Simulation summary

We ran PET-MAD corrected by r²SCAN, by classical dynamics on rhombohedral ordered Hf0.5Zr0.5N [R-3m, No. 166] (temperature: 1600) and found that its mean linear thermal expansion from 300 K to 1600 K in dynamics under a potential corrected by DFT is 8.8 10⁻⁶/K.